DFT results

Cd3HgZnS5 (R3m) by PBEsol => bulk elastic modulus 63 GPa
TaV4Fe5 (P4/mmm, no. 123) by r2SCAN => minimum vanadium–iron bond distance d_min 2.50 Å, minimum tantalum–iron bond distance d_min 2.69 Å